Computed values

At the hybrid DFT (HSE06) level, GeMg<sub>2</sub>N<sub>4</sub>Si [I-42m] shows a calculated smallest direct band-gap energy E<sub>g</sub>,dir of 3.93 eV.